Simulation summary

[r2SCAN] Co1 Cs2 Li3 O4 (#72): net magnetic moment = 0.00 μB/formula unit
[HSE06+D3] chromium tetraphosphide (#15) (remark: in its own antiferromagnetic order): net magnetic moment = 0.00 μB/formula unit
[PBE] chromium oxide hydroxide (#160): net magnetic moment = 0.00 μB/formula unit
[HSEsol] Pt35 S36 Sn1 (#25): net magnetic moment = 0.00 μB/formula unit